Simulation summary

| Crystal | Space group | Case | Functional | Remark | Result |
|---|---|---|---|---|---|
| In3UBr2Cl6 | C2/m | - | r2SCAN+U | - | m*_DOS (electrons) 1.3 m0; effective density of states in the conduction band at 300 K 3.7e+19 cm⁻³; spacing of the two lowest conduction bands in the spin channel of the CBM 0.02 eV; valence band DOS mass 18 m0; effective density of states at the valence band edge at 300 K 1.9e+21 cm⁻³; ΔE to next VB (same spin) 0.00 eV |
| AgInAl4Te8 | C2 | - | r2SCAN+rVV10 | - | C11 58.3 GPa; C12 27.9 GPa; C13 12.5 GPa; C22 48.6 GPa; C23 27.7 GPa; C33 58.2 GPa |
| La4Al2O9 | P2_1/c | temperature: 300 K | r2SCAN | - | κL ∥ a (within one 100 nm grain) 1.9 W/m-K; intragrain lattice thermal conductivity along b for a grain size of 100 nm 1.6 W/m-K; lattice thermal conductivity κL of an individual 100 nm crystallite along the c axis 1.5 W/m-K |
| BaCdPF | P4/nmm | - | HSE06 with spin-orbit coupling where it matters, at 300 K | - | valence-band DOS effective mass md* from HSE06 1.61 m0 |
| Fe2AuBr8 | C2/m | - | HSE06 | - | theoretical Eg (direct) 1.14 eV; theoretical band gap in the presence of spin-orbit coupling 1.09 eV |
| GdFeO3-type BiRhO3 | - | - | r2SCAN | - | occupation n_6s per Bi atom 1.8; occupied Bi 6s band centre relative to the VBM -9.16 eV; occupation n_6p per Bi atom 1.3; occupied Bi 6p band centre relative to the VBM -5.16 eV; occupation n_4d per Rh atom 7.4; occupied Rh 4d band centre relative to the VBM -2.72 eV |
| Rh14IrCu | Amm2 | - | r2SCAN | - | volume 13.7 Å³ per atom |
| amorphous silicon-boron (40 at.% Si and 60 at.% B, 2.282 g/cc) | - | - | r2SCAN+rVV10 | a learned potential made the glass | k_min(300 K) in the Cahill-Pohl model 1.4 W/m-K; high-temperature amorphous limit of thermal conductivity (Cahill–Pohl) 2.0 W/m-K; P-wave velocity VP 9.18 km/s; shear sound velocity 5.50 km/s |